First-principles data

tetragonal Li-Pd-Au-Cd compound Li2PdAuCd4 [P4/mmm, No. 123] was studied in r²SCAN, where its density of states at the Fermi level equals 0.28 per eV per atom.

hexagonal titanium palladium germanide (Ti6PdGe2) [P-62m, No. 189] was studied in r²SCAN, where its density of states at the Fermi level equals 0.55 per eV per atom.

Within r²SCAN, tetragonal Y-Pd-Pt-Ga compound Y2PdPt3Ga4 [P-4m2, No. 115] is found to have a density of states at the Fermi level of 0.51 per eV per atom.

Sc7Sn [Fm-3m] was studied in r²SCAN, where its density of states at the Fermi level equals 0.71 per eV per atom.

Within r²SCAN, monoclinic Y6P2TeSe3 [C2/m, No. 12] is found to have a density of states at the Fermi level of 0.28 per eV per atom.

Within r²SCAN, orthorhombic Ti-Au-Ga compound Ti6AuGa5 [Immm, No. 71] is found to have a density of states at the Fermi level of 0.45 per eV per atom.

Within r²SCAN, tetragonal Mo-Co-Ru compound MoCoRu2 [P4/mmm, No. 123] is found to have a density of states at the Fermi level of 0.74 per eV per atom.

Within r²SCAN, tetragonal Au-Zn-Sn compound Au5Zn4Sn [P4/mmm, No. 123] is found to have a density of states at the Fermi level of 0.26 per eV per atom.

Within r²SCAN+rVV10, tetragonal titanium telluride (Ti3Te2) [I4/mmm, No. 139] is found to have a density of states at the Fermi level of 0.68 per eV per atom.

Within r²SCAN, hexagonal barium rhodium arsenide (BaRh6As4) [P-6m2, No. 187] is found to have a density of states at the Fermi level of 0.49 per eV per atom.

tetragonal Ca-Au-In compound CaAuIn3 [I4mm, No. 107] was studied in r²SCAN, where its density of states at the Fermi level equals 0.28 per eV per atom.

monoclinic barium gallium silicide (Ba2GaSi) [P2_1/m, No. 11] was studied in r²SCAN, where its density of states at the Fermi level equals 0.51 per eV per atom.

Within r²SCAN, orthorhombic La-Ga-Al compound La2GaAl [Amm2, No. 38] is found to have a density of states at the Fermi level of 0.70 per eV per atom.

Within r²SCAN+rVV10, orthorhombic gold diantimonide [Cmcm, No. 63] is found to have a density of states at the Fermi level of 0.42 per eV per atom.

Within r²SCAN, monoclinic Hf-In compound HfIn [C2/m, No. 12] is found to have a density of states at the Fermi level of 0.50 per eV per atom.

monoclinic La-Pt-Ga compound La3Pt2Ga4 [C2/m, No. 12] was studied in r²SCAN, where its density of states at the Fermi level equals 0.36 per eV per atom.

monoclinic Mg-Ga-Al compound Mg2Ga2Al3 [C2/m, No. 12] was studied in r²SCAN, where its density of states at the Fermi level equals 0.26 per eV per atom.

Within r²SCAN, monoclinic Y-Ni-Cu compound Y3NiCu3 [C2/m, No. 12] is found to have a density of states at the Fermi level of 0.60 per eV per atom.

Within r²SCAN, monoclinic Ca-Ni-Cu compound Ca2NiCu [P2_1/m, No. 11] is found to have a density of states at the Fermi level of 0.42 per eV per atom.

Within r²SCAN, tetragonal Mn12Ge4N3 [P4/m, No. 83] is found to have a density of states at the Fermi level of 0.52 per eV per atom.

tetragonal BiCuTeO6 [P4_2nm, No. 102] was studied in r²SCAN+U, where its density of states at the Fermi level equals 0.16 per eV per atom.

Within r²SCAN, monoclinic Cu-In-Ga compound Cu4InGa [C2/m, No. 12] is found to have a density of states at the Fermi level of 0.28 per eV per atom.

tetragonal Sr-Y-Ga compound SrYGa4 [I-4m2, No. 119] was studied in r²SCAN, where its density of states at the Fermi level equals 0.51 per eV per atom.

tetragonal Ca-Hf-Pd compound CaHfPd6 [P4/mmm, No. 123] was studied in r²SCAN, where its density of states at the Fermi level equals 0.41 per eV per atom.

Within r²SCAN, La4Rh8P9 [Cmcm] is found to have a density of states at the Fermi level of 0.40 per eV per atom.

kappa-Hf9Mo4Ni was studied in r²SCAN, where its density of states at the Fermi level equals 0.86 per eV per atom.

Within r²SCAN, monoclinic Sr-Mg-Pd compound Sr2MgPd2 [C2/m, No. 12] is found to have a density of states at the Fermi level of 0.43 per eV per atom.

LaRh4Bi [F-43m] was studied in r²SCAN, where its density of states at the Fermi level equals 0.48 per eV per atom.